{"formula": "Li₃CuS₂", "sg": "Ibam, orthorhombic", "xc": "rev-vdW-DF2", "cell volume [Å³]": 383.5, "number of atoms in the cell": 24, "volume per atom [Å³]": 15.98}
{"formula": "Sr₂SnO₄", "sg": "Cmce, orthorhombic", "xc": "mBEEF", "cell volume (28 atoms) [Å³]": 423.2}
{"formula": "Mg4InPTe4", "sg": "Imm2", "xc": "DFT-HSE06", "cell volume (Z = 2) [Å³]": 637.6}
{"formula": "BaSiB₂O₆", "sg": "P2₁/c, monoclinic", "xc": "DFT-r2SCAN", "cell volume [Å³]": 454.4, "number of formula units Z": 4}
{"formula": "Cs₂HgSnS₄", "sg": "I-42m, tetragonal", "xc": "r2SCAN+rVV10", "cell volume (Z = 2) [Å³]": 478.1, "volume per atom [Å³]": 29.88}
{"formula": "Cs₄AgAuP₂", "sg": "C2/m, monoclinic", "xc": "r2SCAN+rVV10", "cell volume (16 atoms) [Å³]": 537.6}
{"formula": "Mo", "sg": "Im-3m, cubic", "xc": "LAK", "cell volume (2 atoms) [Å³]": 32.64}
{"formula": "inverse Heusler Mn₂CoSi", "xc": "DFT-r2SCAN", "remark": "doubtful", "cell volume [Å³]": 196.9, "number of formula units Z": 4}